Computed values

Crystal & Symmetry & System & Method & Lattice strain Δd/d$_{0}$ of the (001) planes [%] \\
\hline
Al3P2As & I-4m2 & +1% biaxial strain in the (001) plane & r2SCAN & -0.981 \\
CuAu-type GaInP$_{2}$ & - & +2.4% biaxial strain in the (001) plane & PBEsol & -2.447 \\
tetragonal GaAgS$_{2}$ & - & -4.5% biaxial strain in the (001) plane & r2SCAN & 6.563 \\